DFT (PBEsol) gives Hg7Al [Fm-3m] a volume of the unit cell (Z = 4) of 719.1 Å³.

r2SCAN meta-GGA predicts that RuTaO4 [C2/m] has a volume of the unit cell of 269.3 Å³, a number of atoms in the cell of 24 and a volume per atom of 11.22 Å³.

DFT-LDA predicts that Fe1 Hf1 Ta2 [No. 123] has a volume of the unit cell of 64.57 Å³ and a number of atoms in the cell of 4.

r2SCAN meta-GGA gives Ag1 Br5 Cl1 Cs2 Sn1 [No. 107] a volume of the unit cell (Z = 2) of 675.8 Å³ and a volume per atom of 33.79 Å³.